Calculations on RbCdIn7 (P4/mmm) with r2SCAN+rVV10 yield a total spin moment of 0.00 μB per formula unit.